First-principles data

r²SCAN run on Na2PdH4 (I4/mmm) finished: cell volume (14 atoms) = 179.2 Å³
r2SCAN+D3(BJ) run on Al15La3O37Si5 (Cc, monoclinic) (remark: doubtful: the cell isn't fully relaxed) finished: cell volume V = 2404 Å³, number of atoms in the cell = 240
r²SCAN run on B2 TiAl (Pm-3m) finished: cell volume (Z = 1) = 31.91 Å³
r2SCAN+SOC run on HfGe2 (Cmcm) finished: volume of the unit cell (Z = 4) = 213.3 Å³
LDA run on Sn2SH2 (C2/m) finished: conventional cell volume (20 atoms) = 349.5 Å³
LDA run on CdMg3O4 (C2/m, monoclinic) finished: cell volume = 163.5 Å³, number of formula units Z = 2, volume per atom = 10.22 Å³
PBE run on As2BaLi2Zn (C2/m, monoclinic) finished: conventional cell volume = 533.3 Å³, number of atoms in the cell = 24, volume per atom = 22.22 Å³
r²SCAN run on C3N3Ti8Zn2 (P-3m1, trigonal) finished: unit cell volume = 185.3 Å³, number of formula units Z = 1, volume per atom = 11.58 Å³
r2SCAN+D3(BJ) run on S3TeW2 (Pmn2_1, orthorhombic) finished: unit cell volume = 238.6 Å³, number of formula units Z = 2
EAM (force field) run on FeNiPt2 (P-1, triclinic) finished: unit cell volume = 101.2 Å³, number of formula units Z = 2, volume per atom = 12.65 Å³
PBEsol run on MoN4W3 (Cm, monoclinic) finished: unit cell volume = 160.3 Å³, number of formula units Z = 2, volume per atom = 10.02 Å³
MACE-MPA-0 (machine-learned potential) run on O2Ru (Pa-3, cubic) finished: unit cell volume (12 atoms) = 120.3 Å³
r²SCAN run on LaNO2V (P2_12_12_1, orthorhombic) finished: conventional cell volume = 238.0 Å³, number of atoms in the cell = 20
r²SCAN run on CsHf4NO7 (P4_2/m, tetragonal) finished: unit cell volume = 760.8 Å³, number of atoms in the cell = 52, volume per atom = 14.63 Å³
r²SCAN run on AgAu3Ga3 (Fmm2, orthorhombic) finished: unit-cell volume = 486.7 Å³, number of atoms in the cell = 28
PET-OMAD-S (machine-learned potential) run on ilmenite-type MgO3Si finished: unit cell volume (hexagonal axes) = 265.5 Å³, number of formula units Z = 6
r2SCAN+U run on Ba2CeNbO6 (I4/m) finished: conventional cell volume (20 atoms) = 319.4 Å³, volume per atom = 15.97 Å³
r²SCAN run on Y2ZrO5 (Pnma) finished: unit cell volume (Z = 4) = 441.6 Å³
r²SCAN run on BeFe3Zr2 (P6_3/mmc, hexagonal) finished: conventional cell volume = 169.6 Å³, number of atoms in the cell = 12
r2SCAN+rVV10 run on C15H6BrF4N (P-1, triclinic) finished: unit cell volume (54 atoms) = 601.0 Å³, volume per atom = 11.13 Å³
MACE-MPA-0 (machine-learned potential) run on CdSe (C2) finished: unit-cell volume (Z = 6) = 319.0 Å³
SevenNet-l3i5 (machine-learned potential) run on Si2Tc2Th (I4/mmm, tetragonal) finished: cell volume (Z = 2) = 179.4 Å³
r2SCAN+U run on Ba2HO22P6V3 (P-1, triclinic) finished: volume of the conventional unit cell (Z = 1) = 435.5 Å³, volume per atom = 12.81 Å³
r2SCAN+U run on CaF6Mn (R-3, rhombohedral) finished: volume of the conventional unit cell (hexagonal axes) = 332.6 Å³, number of atoms in the cell = 24, volume per atom = 13.86 Å³
r²SCAN run on In2Pd3PtY2 (P3m1, trigonal) finished: unit cell volume (8 atoms) = 161.6 Å³, volume per atom = 20.20 Å³
r²SCAN run on AgLaO2 (P2/c, monoclinic) finished: unit cell volume = 145.9 Å³, number of atoms in the cell = 8
PBEsol run on TaTiW8 (P-1, triclinic) finished: conventional cell volume = 157.8 Å³, number of atoms in the cell = 10, volume per atom = 15.78 Å³
PBE+D3(BJ) run on AlAsCuI (R3m, rhombohedral) finished: cell volume (hexagonal axes) = 269.5 Å³, number of atoms in the cell = 12, volume per atom = 22.46 Å³
r²SCAN run on O9Ra3Tm4 (R-3, rhombohedral) finished: volume of the unit cell (hexagonal axes, Z = 3) = 803.0 Å³, volume per atom = 16.73 Å³
r²SCAN run on BLa2Pt8 (Amm2, orthorhombic) finished: cell volume V = 394.9 Å³, number of atoms in the cell = 22
PBE run on KRhHg3 (Pm-3m) finished: unit cell volume (Z = 1) = 150.8 Å³
r2SCAN+D4 run on C6I3N3O6 (C2/c, monoclinic) finished: conventional cell volume = 1363 Å³, number of atoms in the cell = 72